DFT results

At the r2SCAN level, As₄Ba₂Li₄Sr in Immm shows a C44 of 25.4 GPa, a C55 of 37.4 GPa and a C66 of 36.0 GPa. According to r²SCAN+rVV10, C₂₆H₂₀Mn₂N₄O₁₂P₂ in P1̄ has a C45 of 3.2 GPa, a C46 of -2.0 GPa and a C56 of -2.4 GPa. According to r2SCAN, MnN₃U₂ in Immm has a C44 of 78.1 GPa, a C55 of 86.4 GPa and a C66 of 81.9 GPa. At the r2SCAN level, AlF₆In in R3̄ shows a C15 of -13.3 GPa.